Calculated properties

When V$_{2}$CuGa [P4/mmm] is calculated with r2SCAN meta-GGA, the magnitude of e²qQ/h at the Cu site is 28.8 MHz, the frequency of the uppermost Cu NQR line is 14.4 MHz, the V$_{zz}$(Ga) is -6.83 ×10²¹ V/m², the EFG asymmetry (Ga) is 0.00, the magnitude of e²qQ/h at the Ga site is 28.3 MHz and the frequency of the uppermost Ga NQR line is 14.1 MHz.
We ran r2SCAN+rVV10 with HSE06 band edges on a N substitutional on O in In$_{2}$MoO$_{4}$(TeO$_{3}$)$_{2}$ [P2$_{1}$/c] (at (0.08, 0.05, 0.33), Wyckoff 4e, for the growth condition that minimizes the defect's E$_{f}$) and found that its defect formation energy at mid-gap is 3.11 eV.
When hexagonal Mn3Ge [P63/mmc] (-2.25% uniaxial strain along [0001]) is calculated with r2SCAN meta-GGA, the calculated band gap is 0.00 eV. When unstrained Mn3Ge (phase not stated) is measured, the band gap is 0 eV (a metal, no gap).
When YCoGa$_{5}$ [P4/mmm] is calculated with r2SCAN meta-GGA, the intrinsic resistivity at 300 K is 15.0 uOhm cm.
When Ba$_{2}$LaS$_{3}$ [P$\bar{3}$m1] is calculated with r2SCAN meta-GGA (remark: without LO-TO splitting), the highest phonon wavenumber at q = 0 (without LO–TO splitting) is 234 cm⁻¹.
When Cu2AgAsSeS3 [Cm] is calculated with r2SCAN meta-GGA, the strong-absorption edge at α = 10 × 10⁴ cm⁻¹ is 1.019 eV, the optical reflectance for 589 nm light is 27.21 %, the optical constant n at 589 nm is 2.990, the k (589 nm) is 0.715, the optical constant n at 193 nm is 2.306 and the k (193 nm) is 1.285.
When p-type conduction in Sc$_{2}$O$_{2}$Se [P6$_{3}$/mmc] is calculated with r2SCAN with spin–orbit coupling, the maximum power factor per unit relaxation time (PF/τ) at 300 K is 5.0 ×10¹⁰ W/(m K² s), the maximum power factor per unit relaxation time (PF/τ) at 600 K is 16 ×10¹⁰ W/(m K² s) and the maximum power factor per unit relaxation time (PF/τ) at 900 K is 31 ×10¹⁰ W/(m K² s).
When La$_{7}$Sn [Fm$\bar{3}$m] is calculated with r2SCAN meta-GGA, the optical absorption per unit volume of a small spherical particle in water between 400 and 700 nm is 17 μm²/μm³ and the optical absorption per unit volume of a small spherical particle in water between 700 and 1350 nm is 3.3 μm²/μm³.
We ran r2SCAN+U+rVV10 on Cu$_{2}$CoBr$_{6}$ [Ibam] and found that its net magnetization is 0.00 μB per atom.
We ran r2SCAN's bands fitted to HSE06's (with spin-orbit coupling) on cubic barium tin oxide and found that its HSE06 band gap of the underlying bands, including spin–orbit coupling is 2.51 eV.
We ran r2SCAN with HSE06 band edges on an Ar interstitial in 4H-silicon carbide [P6$_{3}$mc] (in the growth regime where the defect forms most readily) and found that its defect formation energy at mid-gap is 14.63 eV.
When Ti$_{4}$VCo$_{3}$ [Pmmm] is calculated with r2SCAN meta-GGA, the colour parameter L* is 77, the redness (a*) is 1, the CIELAB yellow-blue coordinate b* is -2 and the C* (CIELAB color) is 2.